DFT results

## CaMgAg4 (space group C2/m)
r2SCAN results
interband ε2 at 3 eV: 4.1
interband ε2 at 5 eV: 3.8

## BaPtAuSb2 (space group No. 11)
r2SCAN+rVV10 results
interband ε2 at 0.5 eV: 52
interband ε2 at 0.75 eV: 39
interband ε2 at 1 eV: 28
interband ε2 at 1.25 eV: 18
interband ε2 at 1.5 eV: 16
interband ε2 at 2 eV: 11

## AgHg2InS4 (space group No. 8)
r2SCAN+rVV10 results
interband ε2 at 0.5 eV: 2.1
interband ε2 at 0.75 eV: 2.2
interband ε2 at 1 eV: 2.2
interband ε2 at 1.25 eV: 2.1
interband ε2 at 1.5 eV: 2.1
interband ε2 at 2 eV: 2.1

## Ca2Pd2AgAu5 (space group No. 127)
r2SCAN results
interband ε2 at 0.5 eV: 97
interband ε2 at 0.75 eV: 48
interband ε2 at 1 eV: 31
interband ε2 at 1.25 eV: 18
interband ε2 at 1.5 eV: 13
interband ε2 at 2 eV: 9.7

## Pt6Ge2Si (space group No. 189)
r2SCAN results
interband ε2 at 3 eV: 13
interband ε2 at 5 eV: 8.7

## V2ZnGa (space group P4/mmm)
r2SCAN results
interband ε2 at 3 eV: 20
interband ε2 at 5 eV: 7.6

## Fe2AlB2 (space group Cmmm)
r2SCAN results
interband ε2 at 3 eV: 14
interband ε2 at 5 eV: 11

## Ta5Ge3 (space group No. 140)
r2SCAN results
interband ε2 at 0.5 eV: 71
interband ε2 at 0.75 eV: 44
interband ε2 at 1 eV: 37
interband ε2 at 1.25 eV: 29
interband ε2 at 1.5 eV: 24
interband ε2 at 2 eV: 25

## La2Pd3PtP4 (space group No. 115)
r2SCAN results
interband ε2 at 3 eV: 12
interband ε2 at 5 eV: 7.7

## W4SiB (space group P4/mcc)
r2SCAN results
interband ε2 at 0.5 eV: 106
interband ε2 at 0.75 eV: 47
interband ε2 at 1 eV: 28
interband ε2 at 1.25 eV: 23
interband ε2 at 1.5 eV: 23
interband ε2 at 2 eV: 23

## La5Ge5Si2 (space group No. 12)
r2SCAN results
interband ε2 at 0.5 eV: 52
interband ε2 at 0.75 eV: 32
interband ε2 at 1 eV: 32
interband ε2 at 1.25 eV: 25
interband ε2 at 1.5 eV: 24
interband ε2 at 2 eV: 21

## Ti4PdAl (space group No. 123)
r2SCAN results
interband ε2 at 0.5 eV: 39
interband ε2 at 0.75 eV: 32
interband ε2 at 1 eV: 38
interband ε2 at 1.25 eV: 36
interband ε2 at 1.5 eV: 40
interband ε2 at 2 eV: 26

## SrNiBN (space group No. 129)
r2SCAN results
interband ε2 at 3 eV: 7.7
interband ε2 at 5 eV: 3.7

## AgCuSe4 (space group No. 13)
r2SCAN results
interband ε2 at 3 eV: 11
interband ε2 at 5 eV: 5.6